With HSE06 + SOC, we obtain for La$_{2}$N$_{2}$Se (C2/c) a ratio of electrical conductivity to relaxation time along the highest-conductivity axis at 900 K without doping of 0.0087 ×10¹⁸ per Ω m s, a second-highest principal conductivity over scattering time at 900 K without doping of 0.0051 ×10¹⁸ per Ω m s and a smallest principal value of intrinsic σ/τ at 900 K of 0.0020 ×10¹⁸ per Ω m s.
With r2SCAN shifted to the HSE06 gap, we obtain for monoclinic Cd2RuF8 (C2/m) a n$_{∞}$ of 1.63, a clamped-ion dielectric permittivity ε(∞) of 2.66, an index of refraction at 589 nm of 1.66, a long-wavelength birefringence of 0.046, a Δn at 589 nm of 0.052 and a direct absorption onset at α = 1 μm⁻¹ of 2.60 eV.
Calculations on α-osmium tetraphosphide (absolute temperature 300 K) with r2SCAN yield a lattice thermal conductivity along the a axis of 19 W/mK, a κ$_{ph}$ ∥ b of 19 W/mK and a κ$_{L}$ along c of 25 W/mK.
With r2SCAN+rVV10, we obtain for intermetallic La$_{3}$FeBi (R3m) a real part ε$_{1}$ of the complex permittivity for 633 nm light of 7.6 and an optical dielectric constant (imaginary part, 633 nm) of 18.
With r2SCAN, we obtain for intermetallic RuRhIn$_{2}$ (P4/mmm) a real part ε$_{1}$ of the complex permittivity for 633 nm light of 0.12 and an optical dielectric constant (imaginary part, 633 nm) of 16.
Calculations on intermetallic HfPdCuIn (F-43m) (biaxial ε$_{∥}$ = +3%, (110) plane) with HSE06 (remark: without LO-TO splitting) yield a top zone-centre optical mode of 164 cm⁻¹.
Calculations on MnFe$_{2}$F$_{6}$ (manganese iron fluoride) (P4$_{2}$/mnm) with HSE06 yield a clamped-ion dielectric permittivity ε(∞) of 2.36, a refractive index n of 1.54, a Δn of 0.015, a reflectivity below the band gap of 0.045 and a high-frequency polarizability α$_{∞}$ of 8.41 Å³ per formula unit.
Calculations on Sr$_{2}$Ir$_{2}$Ga$_{2}$B (strontium iridium gallium boride) (C2/m) with r2SCAN yield a shear modulus of 33.7 GPa, a tensile modulus of 83.6 GPa, a Poisson's ratio of 0.24, a density ρ of 8.03 g/cc, a K of 50.7 GPa and an elastic anisotropy (universal index) of 1.3.
With r2SCAN, we obtain for Cr6MnFe (P4/mmm) a Drude plasma energy ħΩ_p of 2.48 eV, an rms band velocity at the Fermi level of 3.06 ×10⁵ m/s, a product of resistivity and mean free path of 27.6 ×10⁻¹⁶ Ω m², a ħω_p,min of 2.35 eV, a largest principal value of ω$_{p}$ of 2.54 eV and a ρλ product along the best axis of 25.6 ×10⁻¹⁶ Ω m².
With r2SCAN shifted to the HSE06 gap, we obtain for Ra$_{2}$MgWO$_{6}$ (radium magnesium tungsten oxide) (Fm-3m) a n$_{∞}$ of 2.10, a clamped-ion dielectric permittivity ε(∞) of 4.40, an index of refraction at 589 nm of 2.15, an Abbe coefficient of 28, a direct absorption onset at α = 1 μm⁻¹ of 4.67 eV and a computed optical absorption onset relative to E$_{g}$ of 0.30 eV.
With r2SCAN with HSE06 band edges, we obtain for an Al-on-As antisite defect (Al$_\text{As}$) in wurtzite aluminum arsenide (P6$_{3}$mc) a 0–0 transition energy for electron capture starting from charge state 0 of 1.33 eV, a reorganisation energy λ for electron capture by a centre of charge 0 of 0.23 eV, an average phonon energy for electron capture in charge state 0 of 36 meV and a free-to-bound emission peak (radiative electron capture, initial q = 0) of 1.10 eV.
With HSE06, we obtain for Cs$_{2}$Ca$_{2}$InCl$_{7}$ (cesium calcium indium chloride) (I4/mmm) a computed E$_{gap}$ of 5.29 eV.
Calculations on Ca$_{2}$Pd$_{12}$P$_{7}$ (calcium palladium phosphide) (P-3) with r2SCAN yield a C$_{15}$ of 2.8 GPa.
With SCAN, we obtain for NdAlGe (neodymium aluminum germanide) (I4$_{1}$md) a longitudinal sound velocity of 5.14 km s⁻¹, a transverse speed of sound of 3.08 km s⁻¹ and a Debye temperature (Θ$_{D}$) of 361 K.
Calculations on Si on C's site in Mg2C3 (C2/m) (site 2a at 0 0 0) with r2SCAN with HSE06 band edges yield a zero-phonon line energy E$_{ZPL}$ for capture of a hole by the defect with charge -1 of 1.70 eV.
Calculations on Sr$_{2}$Y$_{2}$Cu$_{2}$O$_{7}$ (strontium yttrium copper oxide) (Ima2) with r2SCAN+U yield an occupation n_4d per Y atom of 1.3, an occupied Y 4d band centre relative to the VBM of -3.05 eV, an occupation n_3d per Cu atom of 9.2, an occupied Cu 3d band centre relative to the VBM of -3.78 eV, an occupation n_2p per O atom of 5.1 and an occupied O 2p band centre relative to the VBM of -2.61 eV.
Calculations on ordered SnTe$_{0.5}$Se$_{0.5}$ (Pm) with r2SCAN+rVV10 yield a cell volume per atom of 30.4 Å^3/atom.
With PBEsol, we obtain for Zr$_{3}$TaTc$_{4}$C$_{4}$ (zirconium tantalum technetium carbide) (Pma2) a cell volume per atom of 12.9 Å^3/atom.
With r2SCAN with HSE06 band edges, we obtain for Sm on Cu's site in 2H-CuScO2 (P63/mmc) (remark: 4f levels left out) a (2+/0) thermodynamic transition level above the valence band edge of 2.33 eV and a (2+/0) thermodynamic transition level below the conduction band edge of 1.33 eV.
With PBEsol, we obtain for Ag$_{2}$ZnSnS$_{4}$ (silver zinc tin sulfide) (Pc) (biaxial ε$_{∥}$ = +1.5%, (001) plane) a computed E$_{gap}$ of 0.48 eV.
Calculations on AuAsTe (C2/c) (temperature: 600, carriers: holes, doping: 19) with AMSET, without screening, in r2SCAN with spin-orbit coupling yield a S (AMSET, p = 10¹⁹ cm⁻³, T = 600 K) of 376 μV K⁻¹.
Calculations on Sb2S2O9 (P-1) (temperature: 300) with Boltzmann equation in PET-MAD, on a structure that the potential relaxed and DFT didn't yield a MLIP-BTE average phonon linewidth normalized by frequency at 300 K of 17.20 %.
Calculations on KSr$_{2}$Cd$_{2}$Sb$_{3}$ (potassium strontium cadmium antimonide) (Pnma) with r2SCAN+rVV10 yield an electron effective mass m$_{n}$* (density of states) of 0.36 m₀, an effective density of states at the conduction band edge at 300 K of 5.5e+18 cm⁻³, an energy separation between the two lowest conduction bands of 0.37 eV, a m$_{h}$* of 0.47 m₀, a hole density-of-states effective mass of 0.58 m₀ and an effective density of states at the valence band edge at 300 K of 1.1e+19 cm⁻³.
Calculations on AgTaO3 (P4/mbm) with r2SCAN yield a hull distance of 2 meV per atom, a cohesive energy of 6.10 eV per atom, a density ρ of 9.21 g/cc and a SOC-corrected formation energy of -2.223 eV per atom. In the lab, AgTaO3 (perovskite type) shows a density of 9.244 g/cm³ (X-ray cell volume).